| crystal | space group | theory | result |
|---|---|---|---|
| Ta-Ir-Mn compound Ta2Ir5Mn | Amm2, no. 38 | DFT-PBEsol | volume of the conventional unit cell 231.1 Å³; number of formula units Z 2 |
| GaAgPH | P3m1, no. 156 | SOGGA11-X | unit cell volume (Z = 1) 69.59 Å³ |
| NbSbSe4 | P3, no. 143 | r2SCAN+rVV10 | cell volume V 1856 Å³; number of atoms in the cell 72 |
| ZnCd3SSe3 | Amm2, no. 38 | Stillinger-Weber (force field) | unit-cell volume 409.5 Å³; number of formula units Z 2 |
| strontium cadmium phosphide (SrCd2P2) | C2/m, no. 12 | DFT-r2SCAN | unit cell volume 239.9 Å³; number of formula units Z 2; volume per atom 23.99 Å³ |
| In2Al2AsSb3 | C2, no. 5 | DFT-PBEsol | cell volume (16 atoms) 481.0 Å³ |
| VSBr3 | P2/c, no. 13 | r2SCAN+U+rVV10 | volume of the unit cell 532.0 Å³; number of atoms in the cell 20 |
| wurtzite GaP | P63mc, no. 186 | BEEF-vdW | volume of the conventional unit cell (4 atoms) 84.00 Å³ |
| half-Heusler BiNiMg | - | DFT-r2SCAN | volume of the unit cell (Z = 4) 238.2 Å³ |
| Ir-Ni-Cu compound IrNi2Cu2 | Imm2, no. 44 | MACE-MPA-0 (machine-learned potential) | unit cell volume 121.5 Å³; number of formula units Z 2 |
| 3C-GeC | - | DFT-r2SCAN | unit cell volume 95.51 Å³; number of formula units Z 4 |
| yttrium hafnium oxide (Y2HfO5) | Pnma, no. 62 | DFT-r2SCAN | conventional cell volume (32 atoms) 438.1 Å³; volume per atom 13.69 Å³ |